First-principles data

formula; symmetry; functional; remark; result
Fe₅Pt₂Ni₃; P4/mmm, no. 123; PET-OMat-S (machine-learned potential); -; unit cell volume (Z = 1) 122.3 Å³
Ti₂Mn₃O₈; Cmce, no. 64; PBE+U; -; "unit cell volume 625.0 Å³; number of formula units Z 4"
Y₂Al₃N₅; R-3m, no. 166; PET-OMat-S+D3(BJ) (machine-learned potential); -; "unit cell volume (hexagonal axes) 318.7 Å³; number of atoms in the cell 30; volume per atom 10.62 Å³"
WGe₂; I4/mmm, no. 139; r2SCAN+SOC; -; "unit cell volume 90.40 Å³; number of formula units Z 2"
Ac3CuGeO7; P63; r²SCAN; -; "unit cell volume (Z = 2) 368.2 Å³; volume per atom 15.34 Å³"
Sb₄STe₅; C2/m, no. 12; rVV10; -; "unit cell volume 652.4 Å³; number of formula units Z 2"
(H₃O)₂(N₂O₅)(NO₃)₂; C2, no. 5; r2SCAN+rVV10; -; "unit cell volume (Z = 2) 485.8 Å³; volume per atom 10.56 Å³"
ZrPt; Pm-3m; r²SCAN; -; unit cell volume (2 atoms) 37.34 Å³
Cd₈S₂Te₃Se₃; P1, no. 1; HISS; -; "unit cell volume 476.2 Å³; number of formula units Z 1"
AlB₂N₂P; I-4m2, no. 119; PBEsol; -; unit cell volume (12 atoms) 111.9 Å³
Pr3Sn; Pm-3m; HSE06; -; "unit cell volume 123.5 Å³; number of atoms in the cell 4"
Li₄Fe₃V₃Sb₂O₁₆; P1, no. 1; r2SCAN+U; -; "unit cell volume (28 atoms) 292.0 Å³; volume per atom 10.43 Å³"
NiAsP; P2₁3, no. 198; r²SCAN; -; "unit cell volume 175.2 Å³; number of atoms in the cell 12; volume per atom 14.60 Å³"
Al₂Ga₃Sb₂As₃; Cm, no. 8; PET-OMAD-S (machine-learned potential); -; "unit cell volume 499.7 Å³; number of formula units Z 2"
Cs₂RbGaF₆; Fm-3m, no. 225; r²SCAN; -; "unit cell volume 767.2 Å³; number of formula units Z 4"
ZrNb₃C₂P₂; P3m1, no. 156; HSE06; -; "unit cell volume (8 atoms) 110.8 Å³; volume per atom 13.85 Å³"
rutile-type NiF₂; -; vdW-DF-cx; -; "unit cell volume 66.30 Å³; number of formula units Z 2; volume per atom 11.05 Å³"
CaPt3B; P4mm; HSE06; -; "unit cell volume 78.26 Å³; number of formula units Z 1"
SnGeSi2O8; Immm; HSE06; -; "unit cell volume (24 atoms) 220.0 Å³; volume per atom 9.165 Å³"
BaCaCu4O4; I-4m2; rigid-ion Morse (force field); doubtful: it relaxed to a cell whose proportions differ from the given one's by over 8%; "unit cell volume 276.9 Å³; number of formula units Z 2"
K₂Mo₂O₇; C2/m, no. 12; r²SCAN; -; "unit cell volume (22 atoms) 444.2 Å³; volume per atom 20.19 Å³"
Cu₂PtNi; R3m, no. 160; PBEsol; -; unit cell volume (hexagonal axes, Z = 3) 147.4 Å³
K₂CuNbS₄; Fddd, no. 70; PBEsol; -; "unit cell volume 1635 Å³; number of formula units Z 8; volume per atom 25.54 Å³"
Cu₃Mn₂O₄F₂; P-1, no. 2; r2SCAN+rVV10; -; unit cell volume (11 atoms) 122.3 Å³